DFT results

crystal & space group & functional & unit-cell volume [Å³] & number of atoms in the cell \\
\hline
Mo5 Nb6 Rh1 & Immm & DFT (PBEsol) & 388.0 & 24 \\